[DFT (r2SCAN)] orthorhombic Mg2FeRhAs2 (Ibam, no. 72): energy above hull = 130 meV/atom, cohesive energy = 3.70 eV/atom, states at Fermi level = 0.27 per eV per atom, unenhanced Sommerfeld coefficient = 3.84 mJ/(mol K²), density = 5.95 g/cm³
[DFT (r2SCAN)] tetragonal La2AgGa7 (P4mm, no. 99): energy above hull = 6 meV/atom, cohesive energy = 3.62 eV/atom, states at Fermi level = 0.26 per eV per atom, unenhanced Sommerfeld coefficient = 6.1 mJ/(mol K²), density = 7.06 g/cm³
[DFT (r2SCAN)] Ba7PdAu4 (Cm): energy above hull = 19 meV/atom, cohesive energy = 3.30 eV/atom, states at Fermi level = 0.65 per eV per atom, unenhanced Sommerfeld coefficient = 18.2 mJ/(mol K²), density = 6.45 g/cm³, formation energy with spin-orbit coupling = -0.624 eV/atom
[DFT (r2SCAN)] rhombohedral Y3PdZn8 (R3m, no. 160): energy above hull = 79 meV/atom, cohesive energy = 2.76 eV/atom, states at Fermi level = 0.43 per eV per atom, unenhanced Sommerfeld coefficient = 12.1 mJ/(mol K²), density = 7.05 g/cm³
[DFT (r2SCAN)] hexagonal TbRhIn (P-62m, no. 189): energy above hull = 6 meV/atom, states at Fermi level = 0.60 per eV per atom, unenhanced Sommerfeld coefficient = 4.23 mJ/(mol K²), density = 9.87 g/cm³
[DFT (r2SCAN)] tetragonal Y2Pd3GaSi4 (P-4m2, no. 115): energy above hull = 33 meV/atom, cohesive energy = 5.02 eV/atom, states at Fermi level = 0.29 per eV per atom, unenhanced Sommerfeld coefficient = 6.8 mJ/(mol K²), density = 6.58 g/cm³
[DFT (r2SCAN)] MgHf3Pd4 (P4/mmm): energy above hull = 58 meV/atom, cohesive energy = 5.29 eV/atom, states at Fermi level = 0.74 per eV per atom, unenhanced Sommerfeld coefficient = 13.92 mJ/(mol K²), density = 11.54 g/cm³, formation energy with spin-orbit coupling = -0.642 eV/atom
[DFT (r2SCAN)] rhombohedral BaCo6S8 (R-3, no. 148): energy above hull = 132 meV/atom, cohesive energy = 4.25 eV/atom, states at Fermi level = 0.50 per eV per atom, unenhanced Sommerfeld coefficient = 17.5 mJ/(mol K²), density = 4.89 g/cm³
[DFT (r2SCAN)] hexagonal BaAg2Ga (P6_3/mmc, no. 194): energy above hull = 68 meV/atom, cohesive energy = 2.92 eV/atom, states at Fermi level = 0.52 per eV per atom, unenhanced Sommerfeld coefficient = 4.92 mJ/(mol K²), density = 6.60 g/cm³
[DFT (r2SCAN)] MgGa6Al (P4/mmm): energy above hull = 84 meV/atom, cohesive energy = 2.77 eV/atom, states at Fermi level = 0.33 per eV per atom, unenhanced Sommerfeld coefficient = 6.24 mJ/(mol K²), density = 5.14 g/cm³
[DFT (r2SCAN)] orthorhombic SrCaAu (Pnma, no. 62): energy above hull = 8 meV/atom, cohesive energy = 3.05 eV/atom, states at Fermi level = 0.73 per eV per atom, unenhanced Sommerfeld coefficient = 5.13 mJ/(mol K²), density = 5.70 g/cm³, formation energy with spin-orbit coupling = -0.630 eV/atom
[r2SCAN+rVV10] orthorhombic Ba2CuHfS5 (Cmc2_1, no. 36): energy above hull = 66 meV/atom, cohesive energy = 5.16 eV/atom, states at Fermi level = 0.36 per eV per atom, unenhanced Sommerfeld coefficient = 7.65 mJ/(mol K²), density = 5.17 g/cm³, formation energy with spin-orbit coupling = -1.755 eV/atom
[DFT (r2SCAN)] monoclinic La3YMg (C2/m, no. 12): energy above hull = 46 meV/atom, cohesive energy = 3.54 eV/atom, states at Fermi level = 1.09 per eV per atom, unenhanced Sommerfeld coefficient = 12.80 mJ/(mol K²), density = 5.10 g/cm³
[DFT (r2SCAN)] tetragonal Pd3Pt (I4/mmm, no. 139): energy above hull = 4 meV/atom, cohesive energy = 4.52 eV/atom, states at Fermi level = 1.17 per eV per atom, unenhanced Sommerfeld coefficient = 11.04 mJ/(mol K²), density = 14.2 g/cm³, formation energy with spin-orbit coupling = -0.026 eV/atom
[DFT (r2SCAN)] La3Rh2 (P-3m1): energy above hull = 40 meV/atom, cohesive energy = 5.20 eV/atom, states at Fermi level = 0.78 per eV per atom, unenhanced Sommerfeld coefficient = 9.20 mJ/(mol K²), density = 7.07 g/cm³
[DFT (r2SCAN)] Cs2CaZn3F12 (R-3m): energy above hull = 24 meV/atom, cohesive energy = 3.74 eV/atom, states at Fermi level = 0.27 per eV per atom, unenhanced Sommerfeld coefficient = 11.7 mJ/(mol K²), density = 4.18 g/cm³
[DFT (r2SCAN)] tetragonal MnAu4Bi (P4/mmm, no. 123): energy above hull = 83 meV/atom, cohesive energy = 3.28 eV/atom, states at Fermi level = 0.31 per eV per atom, unenhanced Sommerfeld coefficient = 4.32 mJ/(mol K²), density = 15.11 g/cm³, formation energy with spin-orbit coupling = -0.064 eV/atom
[r2SCAN+U+rVV10] rhombohedral Fr2VI6 (R-3m, no. 166): energy above hull = 54 meV/atom, states at Fermi level = 1.20 per eV per atom, unenhanced Sommerfeld coefficient = 25.38 mJ/(mol K²), density = 5.59 g/cm³, formation energy with spin-orbit coupling = -1.031 eV/atom
[DFT (r2SCAN)] tetragonal La2Pd3ZnGe4 (P-4m2, no. 115): energy above hull = 3 meV/atom, cohesive energy = 4.54 eV/atom, states at Fermi level = 0.36 per eV per atom, unenhanced Sommerfeld coefficient = 8.6 mJ/(mol K²), density = 8.11 g/cm³
[DFT (r2SCAN)] hexagonal LaCuGa (P6_3/mmc, no. 194): energy above hull = 34 meV/atom, cohesive energy = 4.03 eV/atom, states at Fermi level = 0.75 per eV per atom, unenhanced Sommerfeld coefficient = 5.31 mJ/(mol K²), density = 6.72 g/cm³
[DFT (r2SCAN)] orthorhombic Li6CdIn (Amm2, no. 38): energy above hull = 13 meV/atom, cohesive energy = 1.84 eV/atom, states at Fermi level = 0.30 per eV per atom, unenhanced Sommerfeld coefficient = 5.60 mJ/(mol K²), density = 3.05 g/cm³
[DFT (r2SCAN)] Ca3RhCu3 (C2/m): energy above hull = 72 meV/atom, cohesive energy = 3.50 eV/atom, states at Fermi level = 0.39 per eV per atom, unenhanced Sommerfeld coefficient = 6.51 mJ/(mol K²), density = 4.62 g/cm³
[DFT (r2SCAN)] Ag2GaAl (R3m): energy above hull = 57 meV/atom, cohesive energy = 3.03 eV/atom, states at Fermi level = 0.29 per eV per atom, unenhanced Sommerfeld coefficient = 2.72 mJ/(mol K²), density = 7.75 g/cm³
[r2SCAN+rVV10] monoclinic Ta2RhS6 (C2/m, no. 12): energy above hull = 63 meV/atom, cohesive energy = 5.52 eV/atom, states at Fermi level = 0.22 per eV per atom, unenhanced Sommerfeld coefficient = 4.59 mJ/(mol K²), density = 6.31 g/cm³, formation energy with spin-orbit coupling = -0.966 eV/atom
[DFT (r2SCAN)] tetragonal BaMgZnGe2 (I-4m2, no. 119): energy above hull = 7 meV/atom, cohesive energy = 3.09 eV/atom, states at Fermi level = 0.16 per eV per atom, unenhanced Sommerfeld coefficient = 1.95 mJ/(mol K²), density = 5.36 g/cm³
[DFT (r2SCAN)] tetragonal CoPdZn2 (P4/mmm, no. 123): energy above hull = 88 meV/atom, cohesive energy = 3.19 eV/atom, states at Fermi level = 0.24 per eV per atom, unenhanced Sommerfeld coefficient = 2.28 mJ/(mol K²), density = 9.30 g/cm³
[DFT (r2SCAN)] Hf3NiIr2ZnAl2 (Amm2): energy above hull = 16 meV/atom, cohesive energy = 6.01 eV/atom, states at Fermi level = 0.53 per eV per atom, unenhanced Sommerfeld coefficient = 11.34 mJ/(mol K²), density = 12.4 g/cm³, formation energy with spin-orbit coupling = -0.827 eV/atom
[DFT (r2SCAN)] orthorhombic La2Pd5Zn5 (Pmmm, no. 47): energy above hull = 13 meV/atom, cohesive energy = 3.65 eV/atom, states at Fermi level = 0.55 per eV per atom, unenhanced Sommerfeld coefficient = 15.6 mJ/(mol K²), density = 8.70 g/cm³
[r2SCAN+rVV10] Rb3PaPu2S6 (C2/m): energy above hull = 0.0 meV/atom, cohesive energy = 4.83 eV/atom, states at Fermi level = 0.65 per eV per atom, unenhanced Sommerfeld coefficient = 18.4 mJ/(mol K²), density = 5.70 g/cm³, formation energy with spin-orbit coupling = -1.876 eV/atom
[DFT (r2SCAN)] tetragonal Ti5ZnIn2 (I4/mmm, no. 139): energy above hull = 68 meV/atom, cohesive energy = 3.88 eV/atom, states at Fermi level = 0.90 per eV per atom, unenhanced Sommerfeld coefficient = 16.88 mJ/(mol K²), density = 6.23 g/cm³
[DFT (r2SCAN)] tetragonal MgRh2Sn2 (P4/mbm, no. 127): energy above hull = 93 meV/atom, cohesive energy = 4.27 eV/atom, states at Fermi level = 0.23 per eV per atom, unenhanced Sommerfeld coefficient = 2.75 mJ/(mol K²), density = 8.63 g/cm³, formation energy with spin-orbit coupling = -0.447 eV/atom
[DFT (r2SCAN)] Tb3Ni6Al2 (Im-3m): energy above hull = 0.0 meV/atom, states at Fermi level = 0.59 per eV per atom, unenhanced Sommerfeld coefficient = 15.4 mJ/(mol K²), density = 8.38 g/cm³